Calculations on Sc2Ir6C (Fm-3m) with r²SCAN yield a shear modulus of 152 GPa, a Young's modulus of 386 GPa, a Poisson ratio of 0.27, a density of 16.4 g/cm³, a hydrostatic bulk modulus of 280 GPa and a universal anisotropy index of 0.09.

With r²SCAN, we obtain for TiCuSn (P6_3mc, No. 186) a shear modulus of 56.0 GPa, a Young's modulus of 142 GPa, a Poisson ratio of 0.27, a density of 7.59 g/cm³, a hydrostatic bulk modulus of 93.9 GPa and a universal anisotropy index of 0.72.

With r²SCAN, we obtain for ordered Ba0.5Ca0.5Zn5 (Pmmm, No. 47) a shear modulus of 30.8 GPa, a Young's modulus of 79.4 GPa, a Poisson ratio of 0.29, a density of 6.26 g/cm³, a hydrostatic bulk modulus of 62.1 GPa and a universal anisotropy index of 0.60.

Calculations on MgNbRuIr (F-43m, No. 216) with r²SCAN yield a shear modulus of 117 GPa, a Young's modulus of 299 GPa, a Poisson ratio of 0.27, a density of 11.2 g/cm³, a hydrostatic bulk modulus of 221 GPa and a universal anisotropy index of 0.00.

With r²SCAN, we obtain for Sr2CdH4F2 (I4/mmm) a shear modulus of 24 GPa and a Young's modulus of 62 GPa.

Calculations on LaMn3V4O12 (Im-3, No. 204) with r2SCAN+U yield a shear modulus of 95 GPa and a Young's modulus of 249 GPa.

Calculations on MgTa3S6 (P6_322, No. 182) with r²SCAN yield a shear modulus of 52.9 GPa, a Young's modulus of 130 GPa, a Poisson ratio of 0.23, a density of 6.73 g/cm³, a hydrostatic bulk modulus of 74.9 GPa and a universal anisotropy index of 0.92.

Calculations on Ni2Al2Si (P-3m1) with r²SCAN yield a shear modulus of 104 GPa, a Young's modulus of 258 GPa, a Poisson ratio of 0.24, a density of 5.13 g/cm³, a hydrostatic bulk modulus of 164 GPa and a universal anisotropy index of 0.17.

With r²SCAN, we obtain for Ta3Mo (Immm, No. 71) a shear modulus of 72.8 GPa, a Young's modulus of 197 GPa, a Poisson ratio of 0.35, a density of 15.3 g/cm³, a hydrostatic bulk modulus of 218 GPa and a universal anisotropy index of 0.37.

Calculations on Ca3Ni6IrB2 (R-3m, No. 166) with r²SCAN yield a shear modulus of 60.3 GPa, a Young's modulus of 156 GPa, a Poisson ratio of 0.30, a density of 7.04 g/cm³, a hydrostatic bulk modulus of 127 GPa and a universal anisotropy index of 0.20.

Calculations on NiSeO2 (Pm, No. 6) with r2SCAN+U yield a shear modulus of 27.6 GPa, a Young's modulus of 70.7 GPa, a Poisson ratio of 0.28, a density of 5.27 g/cm³, a hydrostatic bulk modulus of 46.5 GPa and a universal anisotropy index of 1.4.

With r²SCAN, we obtain for Ca7Ge3N2 (Cmmm) a shear modulus of 38.9 GPa, a Young's modulus of 93.9 GPa, a Poisson ratio of 0.21, a density of 3.28 g/cm³, a hydrostatic bulk modulus of 52.6 GPa and a universal anisotropy index of 0.17.

Calculations on VW3B4 (Pmm2, No. 25) with r²SCAN yield a shear modulus of 218 GPa, a Young's modulus of 540 GPa, a Poisson ratio of 0.24, a density of 13.4 g/cm³, a hydrostatic bulk modulus of 343 GPa and a universal anisotropy index of 0.15.

With r2SCAN+rVV10, we obtain for C14H26N2O8 (C2, No. 5) a shear modulus of 10.3 GPa, a Young's modulus of 26.5 GPa, a Poisson ratio of 0.29, a density of 1.42 g/cm³, a hydrostatic bulk modulus of 19.6 GPa and a universal anisotropy index of 1.2.

Calculations on PdPt4Ag4 (I4/mmm, No. 139) with r²SCAN yield a shear modulus of 50.9 GPa, a Young's modulus of 139 GPa, a Poisson ratio of 0.36, a density of 15.2 g/cm³, a hydrostatic bulk modulus of 168 GPa and a universal anisotropy index of 1.1.

With r2SCAN+rVV10, we obtain for C9H16B9CoP2 (P-1, No. 2) a shear modulus of 6.0 GPa, a Young's modulus of 15.3 GPa, a Poisson ratio of 0.27, a density of 1.59 g/cm³, a hydrostatic bulk modulus of 11.0 GPa and a universal anisotropy index of 0.72.

With r²SCAN, we obtain for MoCr3B4 (Imm2) a shear modulus of 226 GPa, a Young's modulus of 529 GPa, a Poisson ratio of 0.17, a density of 6.90 g/cm³, a hydrostatic bulk modulus of 269 GPa and a universal anisotropy index of 0.08.

With r²SCAN, we obtain for Sc2CoPt9 (P4/mmm, No. 123) a shear modulus of 93.0 GPa, a Young's modulus of 245 GPa, a Poisson ratio of 0.32, a density of 17.2 g/cm³, a hydrostatic bulk modulus of 227 GPa and a universal anisotropy index of 0.30.

Calculations on Pd5Se4 (P2_1/c, No. 14) with r²SCAN yield a shear modulus of 29.7 GPa, a Young's modulus of 81.8 GPa, a Poisson ratio of 0.38, a density of 8.32 g/cm³, a hydrostatic bulk modulus of 109 GPa and a universal anisotropy index of 1.6.

With r2SCAN+U, we obtain for Ni2(O3)(SO4) (Pmn21) a shear modulus of 39.3 GPa, a Young's modulus of 104 GPa, a Poisson ratio of 0.32, a density of 4.20 g/cm³, a hydrostatic bulk modulus of 93.6 GPa and a universal anisotropy index of 1.2.

With r²SCAN, we obtain for Mo4FeB3 (I4/mcm, No. 140) a shear modulus of 162 GPa and a Young's modulus of 411 GPa.

Calculations on (SF3)(BF4) (Pnma) with r2SCAN+rVV10 yield a shear modulus of 8 GPa and a Young's modulus of 21 GPa.

Calculations on Sc2Co2Si (C2/c, No. 15) with r²SCAN yield a shear modulus of 52.2 GPa, a Young's modulus of 137 GPa, a Poisson ratio of 0.32, a density of 5.16 g/cm³, a hydrostatic bulk modulus of 123 GPa and a universal anisotropy index of 0.41.

With r2SCAN+U, we obtain for Li3Cr4O8 (R-3m) a shear modulus of 71 GPa and a Young's modulus of 179 GPa.

With r²SCAN, we obtain for Mg5NiCu4 (P4/mmm, No. 123) a shear modulus of 39.8 GPa, a Young's modulus of 102 GPa, a Poisson ratio of 0.29, a density of 4.84 g/cm³, a hydrostatic bulk modulus of 79.9 GPa and a universal anisotropy index of 3.1.

With r2SCAN+rVV10, we obtain for Rb8In27Sb19 (R3m, No. 160) a shear modulus of 19 GPa and a Young's modulus of 49 GPa.

With r²SCAN, we obtain for MgZr5Sn3 (P6_3/mcm, No. 193) a shear modulus of 48.0 GPa, a Young's modulus of 125 GPa, a Poisson ratio of 0.30, a density of 7.05 g/cm³ and a hydrostatic bulk modulus of 105 GPa.

Calculations on Zr6GeN2Te (Pmmn, No. 59) with r²SCAN yield a shear modulus of 85 GPa and a Young's modulus of 216 GPa.

With r²SCAN, we obtain for Sc20Si12C (P2/m, No. 10) a shear modulus of 76.4 GPa, a Young's modulus of 180 GPa, a Poisson ratio of 0.18, a density of 3.28 g/cm³, a hydrostatic bulk modulus of 90.8 GPa and a universal anisotropy index of 0.13.

Calculations on Pr3Mg7In4 (C2/m) with r2SCAN+rVV10 yield a shear modulus of 32 GPa and a Young's modulus of 79 GPa.

Calculations on AgRhS2 (R3m, No. 160) with r2SCAN+rVV10 yield a shear modulus of 32 GPa and a Young's modulus of 87 GPa.

Calculations on Ag2BiCuF8 (P-1, No. 2) with r²SCAN yield a shear modulus of 20.2 GPa, a Young's modulus of 55.2 GPa, a Poisson ratio of 0.37, a density of 6.30 g/cm³, a hydrostatic bulk modulus of 68.9 GPa and a universal anisotropy index of 0.78.